DFT results

EuAu2 (space group Imma) was studied in r²SCAN, where its energy above the hull (EAH) equals 0.0 meV per atom, its cohesive energy equals 3.83 eV per atom, its Fermi-level density of states equals 0.42 per eV per atom, its bare linear specific-heat coefficient γb equals 2.94 mJ/(mol K²), its crystallographic density Dx equals 12.83 g/cc and its formation enthalpy with spin-orbit coupling equals -0.826 eV per atom.